Simulation summary

- MgMnO6Si2 (C2/c), at 300 kelvin: r²SCAN+U median speed of heat-carrying phonons along the lowest-κ direction 2.4 km s⁻¹, median lifetime of heat-carrying phonons along the direction of lowest thermal conductivity 3.7 ps
- Er3CuSnS7 (P6_3), tin antisite on the erbium site: r²SCAN with HSE06 band edges zero-phonon line energy E_ZPL for capture of an electron by the defect with charge 0 1.69 eV, Franck–Condon shift for electron capture at charge 0 0.38 eV, mean phonon energy ħω for electron capture at q = 0 27 meV, lower bound to the Huang-Rhys S factor for electron capture at a centre in charge state 0 14.2, classical NMP barrier (e⁻ capture, initial charge state 0) 1.12 eV, PL band maximum ħω_max for radiative capture of a CBM electron in charge state 0 1.31 eV
- Ba2BiLi2Sb (11-20) surface (P-6m2), 12.3 Å thick layer: r²SCAN+D4 conduction band minimum below the vacuum level 2.56 eV
- CdCuO2 (Cmme), start: HSE06: G₀W₀@HSE06 HSE06+G0W0 band gap 2.32 eV, minimum direct quasiparticle gap within a single spin channel (G_0W_0, HSE06 starting point) 2.32 eV, spin splitting of the conduction band edge (HSE06+G0W0) 0.00 eV, VBM exchange splitting ΔEex (G₀W₀/HSE06) 0.00 eV